Computed values

crystal & functional & remark & density of states N(E) averaged over approximately E$_F$ ± 0.4 eV [states/eV per atom] \\
\hline
D019 Ni$_3$Sn & PBEsol & doubtful: the average over energy may be far from the value at the Fermi level itself, and can even change the other way & 0.810 \\